Simulation summary

r2SCAN+rVV10 gives HfTi2PtSe8 [P2/m] (under +2.4% shear between [100] and [010]) a mean distance to the nearest neighbour of 2.557 Å, a shortest distance from Hf to its first shell of neighbours of 2.628 Å and a longest distance from Hf to its first shell of neighbours of 2.657 Å.

r²SCAN predicts that the (10-11) surface of ScAl2Si2 [P-3m1] (9.3-Å-thick slab) has a mean distance to the nearest neighbour of 2.505 Å, a distance between the film's outermost nuclei of 7.542 Å and a shortest distance between two atoms of 2.410 Å.